* BaCa3S4 in P4/mmm: r2SCAN+rVV10 barium electric field gradient (Vzz) 7.50 ×10²¹ V/m², electric field gradient asymmetry η at the barium nucleus 0.00, magnitude of the Ba quadrupole coupling constant 42.8 MHz, frequency of the uppermost Ba NQR line 21.4 MHz
* melt-quenched amorphous Si0.59Y0.35Ge0.06Ox: r²SCAN (remark: a learned potential made the glass) dielectric constant κ (static) 8.560
* Cu24PdTi4Mo3Se32 in I-42m: r²SCAN E_form -0.50 eV per atom
* MgZn2WN4 in No. 121: r²SCAN cell length a 4.699 Å, c 8.964 Å, theoretical density 6.626 g/cm^3, mean nearest-neighbour (NN) spacing 1.938 Å
* Sn2IF3 in C2221: r²SCAN phonon frequency ω of the mode with the highest Raman intensity 55 cm⁻¹, strongest Raman peak area as % of total spectral area 32, Raman efficiency of the strongest peak 630 ×10⁻⁹ per cm per sr, Raman efficiency summed over all modes 2000 ×10⁻⁹ per cm per sr, average high-frequency dielectric constant ε∞ 4.48
* SrZn3Ga in No. 107, (110) in-plane biaxial strain of +1.5%: r²SCAN volume 20.4 Å3/atom
* 2H-WSe2: r2SCAN+D4 sliding barrier ΔE_slide 2.55 meV/Å^2, sliding energy barrier (higher value if there are two interlayer gaps) 2.55 meV/Å^2
* Ba4B2ON4 in Cmce, N on O's site: r2SCAN with HSE06 band edges (remark: further charges may be stable) (+1/0) thermodynamic transition level above the valence band edge 0.72 eV, donor ionization energy (+1/0) 3.28 eV, acceptor ionization energy (0/−1) 1.79 eV, (0/−1) thermodynamic transition level below the conduction band edge 2.22 eV